First-principles data

Cu$_{2}$TlAlS$_{3}$Se [P1, no. 1]
functional: PBEsol0+SOC
cell volume (Z = 1): 163.4 Å³
volume per atom: 20.43 Å³

Nb$_{5}$Ge$_{3}$C [P6$_{3}$/mcm, no. 193]
functional: r²SCAN
cell volume (Z = 2): 275.8 Å³

Ti$_{3}$Zn$_{5}$ [P4/mmm, no. 123]
functional: PBE
cell volume (Z = 1): 120.4 Å³

Zn12In [I4/mmm]
functional: r²SCAN
cell volume (Z = 2): 407.2 Å³

K2LiScBr6 [I4/m]
functional: WC
cell volume (20 atoms): 576.4 Å³

Na$_{3}$C [P$\bar{3}$, no. 147]
functional: r2SCAN+rVV10
cell volume: 1662 Å³
number of formula units Z: 14

D022 NbGa$_{3}$
functional: MACE-MPA-0 (machine-learned potential)
cell volume: 126.2 Å³
number of formula units Z: 2

SrCu$_{2}$SiTe$_{4}$ [I222, no. 23]
functional: r²SCAN
cell volume (Z = 2): 475.0 Å³

CsKTeI$_{4}$ [P$\bar{1}$, no. 2]
functional: r²SCAN
cell volume: 356.5 Å³
number of atoms in the cell: 7

Fe$_{4}$Rh [I4/mmm, no. 139]
functional: r²SCAN
cell volume: 124.2 Å³
number of formula units Z: 2
volume per atom: 12.42 Å³

LiVSe2 [R3m]
functional: r²SCAN
cell volume (hexagonal axes): 203.5 Å³
number of formula units Z: 3

Ag4Se5S [Pmmn]
functional: r²SCAN
cell volume (20 atoms): 476.8 Å³
volume per atom: 23.84 Å³

BaCoIrAs$_{2}$ [I$\bar{4}$m2, no. 119]
functional: r²SCAN
cell volume (Z = 2): 210.0 Å³

BiSeI [C2/m, no. 12]
functional: HSE06+D3(BJ)
cell volume (12 atoms): 371.5 Å³

B$_{2}$O$_{3}$ [R$\bar{3}$c, no. 167]
functional: r²SCAN
cell volume (hexagonal axes): 305.7 Å³
number of formula units Z: 6

Ti$_{2}$TaAl$_{5}$ [I4/mmm, no. 139]
functional: PET-OMAD-S (machine-learned potential)
cell volume: 250.0 Å³
number of atoms in the cell: 16
volume per atom: 15.62 Å³

TiTaC [P3m1, no. 156]
functional: r²SCAN
cell volume: 40.34 Å³
number of formula units Z: 1

LaBe$_{13}$ [Fm$\bar{3}$c, no. 226]
functional: r²SCAN
cell volume: 1128 Å³
number of formula units Z: 8

LaSO [Cmce, no. 64]
functional: PBEsol
cell volume (24 atoms): 453.0 Å³

Pt$_{5}$Zn$_{6}$ [Immm, no. 71]
functional: r²SCAN
cell volume (22 atoms): 327.6 Å³

K$_{3}$OCl [P4/mbm, no. 127]
functional: PBEsol
cell volume: 263.3 Å³
number of atoms in the cell: 10
volume per atom: 26.33 Å³

TiNbCo4 [Pmma]
functional: PET-OMat-S (machine-learned potential)
cell volume: 149.3 Å³
number of atoms in the cell: 12

spiroffite-type Co$_{2}$Te$_{3}$O$_{8}$
functional: r2SCAN+U
cell volume: 764.9 Å³
number of formula units Z: 4
volume per atom: 14.71 Å³

NbVAl [Imma, no. 74]
functional: HSE06
cell volume (Z = 4): 184.7 Å³

MoGe$_{3}$P$_{5}$ [P$\bar{1}$, no. 2]
functional: r2SCAN+rVV10
cell volume: 331.0 Å³
number of atoms in the cell: 18

AgRu [P$\bar{6}$m2, no. 187]
functional: PBEsol
cell volume (Z = 1): 29.83 Å³

YbMnSiO$_{5}$ [P$\bar{1}$, no. 2]
functional: r²SCAN
cell volume: 175.7 Å³
number of atoms in the cell: 16
volume per atom: 10.98 Å³

CoNi$_{3}$GeSi$_{3}$ [R3, no. 146]
functional: SevenNet-l3i5 (machine-learned potential)
cell volume (hexagonal axes): 282.3 Å³
number of formula units Z: 3

Sn2Pt2S6TeSe [Cm]
functional: PET-OMat-S+D3(BJ) (machine-learned potential)
remark: doubtful: it relaxed to a cell whose proportions differ from the given one's by over 8%
cell volume: 510.9 Å³
number of formula units Z: 2

YCl$_{3}$·6H$_{2}$O [P2/c, no. 13]
functional: r2SCAN+rVV10
cell volume (Z = 2): 470.4 Å³

Zn$_{16}$PdSn$_{7}$O$_{32}$ [C2/m, no. 12]
functional: r2SCANh
cell volume (Z = 2): 1278 Å³

Rb$_{6}$TlPb$_{8}$ [R$\bar{3}$, no. 148]
functional: r²SCAN
cell volume (hexagonal axes, 45 atoms): 2081 Å³